[r²SCAN] Au2FeRh in P4mm: electric field gradient (EFG) V_zz at iron nuclei = 0.64 ×10²¹ V/m², η of the EFG at Fe = 0.00, electric field gradient (EFG) V_zz at rhodium nuclei = 2.36 ×10²¹ V/m², η of the EFG at Rh = 0.00
[r²SCAN] B2RuV2 in Cmmm: electric field gradient (EFG) V_zz at vanadium nuclei = 0.75 ×10²¹ V/m², η of the EFG at V = 0.48, absolute value of eQV_zz/h at the vanadium nucleus = 0.947 MHz, position of the highest-frequency peak in the vanadium NQR spectrum = 0.198 MHz, electric field gradient (EFG) V_zz at ruthenium nuclei = -2.90 ×10²¹ V/m², η of the EFG at Ru = 0.88
[r²SCAN] AgSc2Si2 in P4/mbm: electric field gradient (EFG) V_zz at scandium nuclei = -2.11 ×10²¹ V/m², η of the EFG at Sc = 0.93, absolute value of eQV_zz/h at the scandium nucleus = 11.2 MHz, position of the highest-frequency peak in the scandium NQR spectrum = 2.18 MHz, electric field gradient (EFG) V_zz at silver nuclei = -0.45 ×10²¹ V/m², η of the EFG at Ag = 0.00
[r²SCAN] AgSc2Zn2 in P4/mbm: electric field gradient (EFG) V_zz at scandium nuclei = -2.64 ×10²¹ V/m², η of the EFG at Sc = 0.81, absolute value of eQV_zz/h at the scandium nucleus = 14.0 MHz, position of the highest-frequency peak in the scandium NQR spectrum = 2.80 MHz, electric field gradient (EFG) V_zz at silver nuclei = 12.1 ×10²¹ V/m², η of the EFG at Ag = 0.00
[r2SCAN+U] MnO24P6V3 in P1: electric field gradient (EFG) V_zz at manganese nuclei = -0.64 ×10²¹ V/m², η of the EFG at Mn = 0.28, absolute value of eQV_zz/h at the manganese nucleus = 5.14 MHz, position of the highest-frequency peak in the manganese NQR spectrum = 1.52 MHz
[r²SCAN] Sc6SiSe2S3 in C2/m: electric field gradient (EFG) V_zz at silicon nuclei = -0.28 ×10²¹ V/m², η of the EFG at Si = 0.89, electric field gradient (EFG) V_zz at selenium nuclei = 1.20 ×10²¹ V/m², η of the EFG at Se = 0.26
[r²SCAN] Sn3Ti5Zr in P6_3/mcm: electric field gradient (EFG) V_zz at zirconium nuclei = 4.83 ×10²¹ V/m², η of the EFG at Zr = 0.00, absolute value of eQV_zz/h at the zirconium nucleus = 20.5 MHz, position of the highest-frequency peak in the zirconium NQR spectrum = 6.16 MHz, electric field gradient (EFG) V_zz at tin nuclei = -5.07 ×10²¹ V/m², η of the EFG at Sn = 0.45
[r2SCAN+rVV10] AlFrS2 in C2/c: electric field gradient (EFG) V_zz at sulfur nuclei = -5.24 ×10²¹ V/m², η of the EFG at S = 0.36, absolute value of eQV_zz/h at the sulfur nucleus = 8.79 MHz, position of the highest-frequency peak in the sulfur NQR spectrum = 4.49 MHz
[r2SCAN+rVV10] Ba8Bi5S in I-4: electric field gradient (EFG) V_zz at sulfur nuclei = 2.07 ×10²¹ V/m², η of the EFG at S = 0.00, absolute value of eQV_zz/h at the sulfur nucleus = 3.47 MHz, position of the highest-frequency peak in the sulfur NQR spectrum = 1.73 MHz
[r2SCAN+U] CsF6SrTi in Imma: electric field gradient (EFG) V_zz at cesium nuclei = 5.14 ×10²¹ V/m², η of the EFG at Cs = 0.14, absolute value of eQV_zz/h at the cesium nucleus = 0.427 MHz, position of the highest-frequency peak in the cesium NQR spectrum = 0.091 MHz, electric field gradient (EFG) V_zz at strontium nuclei = 8.29 ×10²¹ V/m², η of the EFG at Sr = 0.96
[r2SCAN+rVV10] C14H16N2O6Zn in P21/c: electric field gradient (EFG) V_zz at nitrogen nuclei = -7.26 ×10²¹ V/m², η of the EFG at N = 0.24, absolute value of eQV_zz/h at the nitrogen nucleus = 3.59 MHz, position of the highest-frequency peak in the nitrogen NQR spectrum = 2.90 MHz, electric field gradient (EFG) V_zz at zinc nuclei = -3.32 ×10²¹ V/m², η of the EFG at Zn = 0.14
[r²SCAN] MnRuRh6 in P4/mmm: electric field gradient (EFG) V_zz at manganese nuclei = -0.73 ×10²¹ V/m², η of the EFG at Mn = 0.54, absolute value of eQV_zz/h at the manganese nucleus = 5.86 MHz, position of the highest-frequency peak in the manganese NQR spectrum = 1.67 MHz, electric field gradient (EFG) V_zz at ruthenium nuclei = 1.19 ×10²¹ V/m², η of the EFG at Ru = 0.47
[r2SCAN+rVV10] ordered RuBr0.5Cl2.5 in Pmmn: electric field gradient (EFG) V_zz at ruthenium nuclei = 10.2 ×10²¹ V/m², η of the EFG at Ru = 0.05, absolute value of eQV_zz/h at the ruthenium nucleus = 113 MHz, position of the highest-frequency peak in the ruthenium NQR spectrum = 33.9 MHz, electric field gradient (EFG) V_zz at bromine nuclei = -38.6 ×10²¹ V/m², η of the EFG at Br = 0.32
[r²SCAN] Ga2Ni4Sc in Fmmm: electric field gradient (EFG) V_zz at scandium nuclei = 2.53 ×10²¹ V/m², η of the EFG at Sc = 0.56, absolute value of eQV_zz/h at the scandium nucleus = 13.5 MHz, position of the highest-frequency peak in the scandium NQR spectrum = 2.79 MHz, electric field gradient (EFG) V_zz at gallium nuclei = -6.58 ×10²¹ V/m², η of the EFG at Ga = 0.64
[r²SCAN] CsScF4 in Cmcm: electric field gradient (EFG) V_zz at cesium nuclei = -7.27 ×10²¹ V/m², η of the EFG at Cs = 0.32, absolute value of eQV_zz/h at the cesium nucleus = 0.603 MHz, position of the highest-frequency peak in the cesium NQR spectrum = 0.128 MHz, electric field gradient (EFG) V_zz at scandium nuclei = -4.61 ×10²¹ V/m², η of the EFG at Sc = 0.01
[r2SCAN+rVV10] Sc(HCO2)3 in R-3c: electric field gradient (EFG) V_zz at scandium nuclei = -1.78 ×10²¹ V/m², η of the EFG at Sc = 0.00, absolute value of eQV_zz/h at the scandium nucleus = 9.49 MHz, position of the highest-frequency peak in the scandium NQR spectrum = 2.03 MHz, electric field gradient (EFG) V_zz at hydrogen nuclei = 2.58 ×10²¹ V/m², η of the EFG at H = 0.05